Simulation summary

- HfZrBiP [P-6m2]: r2SCAN meta-GGA avg. Im ε_inter for λ from 800 to 2500 nm 35
- NiSnSe [P2₁3]: HSE06 hybrid DFT calculated band gap 0.00 eV
- Cd₄MgHgSe₄Te₂ [Pmm2]: HSE06 hybrid DFT a-axis length 4.437 Å, unit cell dimension b 4.443 Å, lattice parameter c 18.68 Å, theoretical density 5.616 g/cm³, mean nearest-neighbor separation 2.684 Å, shortest center-to-vertex distance in the Cd coordination polyhedron 2.672 Å
- RbGdBeS₃ [Cmcm]: HSE06 hybrid DFT calculated band gap 3.51 eV
- AlN [P4₂/mnm]: r2SCAN meta-GGA lowest optical-branch frequency at the BZ center (negative for an imaginary mode) 129.8 cm-1, mean κ_lat (T = 300 K) 247.5 W/m·K, phonon thermal conductivity κ_ph in the plane normal to c at 300 K 212.9 W/m·K, κ_L along the c axis at 300 K 316.7 W/m·K, average lattice thermal conductivity of the isotopically pure crystal at 300 K 247.8 W/m·K; vs experimental value: AlN (P63mc): thermal conductivity = 170 W/(m K) (packaging material), thermal conductivity = 260 W/(m K) (substrate ceramic); AlN (phase not stated): thermal conductivity = 254 W/(m K) (ceramic, 293 K, sintered 24 h at 1900 C with Y2O3, grain boundary phase eliminated, 0.04 wt% O, laser flash)
- Gd₄O₄(BO₃)Cl [P2₁/c]: r2SCAN meta-GGA distance to the convex hull 0.0 meV atom⁻¹, cohesive energy per atom 6.85 eV atom⁻¹, theoretical density 6.88 g/cm³
- NiMn₂S₄ [C2/m]: TASK (remark: not the ground state; doubtful) N(E) within ~0.2 eV of E_F 0.464 states/eV per atom, spin polarization near E_F 4.35 %, largest local magnetic moment (spin contribution) 3.386 Bohr magnetons
- RbB₆ [Pm3̄m]: r2SCAN meta-GGA electric field gradient V_zz at Rb 0.00 ×10²¹ V/m², electric field gradient V_zz at B -1.65 ×10²¹ V/m², EFG asymmetry parameter η at the B site 0.00, abs(C_Q) for B 1.62 MHz, highest NQR transition frequency for B 0.810 MHz
- Pd₃Ni₃GeSi₂ [P6̄]: r2SCAN meta-GGA volume 12.8 A^3/atom
- NbAu₂ [Cmcm], (001) surface, 12.0 Å thick layer: DFT (PBEsol) N(E) within ~0.2 eV of E_F 0.555 states/eV per atom
- 3C-SiC [F-43m], +1% biaxial strain in the (111) plane, other dimensions held: EDIP (force field) strain energy 3.642 meV atom⁻¹, mean biaxial stress (tension positive) 5.553 GPa
- MgHg2F6 [P-31m]: DFT (PBEsol) single-crystal elastic constant C44 16.38 GPa, polycrystalline longitudinal sound velocity 3.804 km/s, reciprocal of the direction-averaged inverse hole effective mass 1.776 m₀
- TiSn₃S₇Te [P3m1]: rev-vdW-DF2 volume 23.1 A^3/atom
- BaMg₄Si₃ [P4/mmm]: DFT (PBEsol) formation energy -0.31 eV atom⁻¹
- PbIn₂CrF₈ [P1̄]: r2SCAN+U distance to the convex hull 78 meV atom⁻¹, theoretical density 5.73 g/cm³, energy of formation including the spin-orbit interaction -2.502 eV atom⁻¹
- ScNi₅B₂ [Immm]: r2SCAN meta-GGA Sc 3d electron count per atom (filled states) 1.8, normalized first moment of the occupied Sc 3d projected density of states about E_F -2.60 eV, Ni 3d electron count per atom (filled states) 8.8, normalized first moment of the occupied Ni 3d projected density of states about E_F -2.32 eV, B 2p electron count per atom (filled states) 2.8, normalized first moment of the occupied B 2p projected density of states about E_F -4.31 eV